[r2SCAN+U] LaCeBr5 (space group P21/m): volume of the unit cell = 458.9 Å³, number of atoms in the cell = 14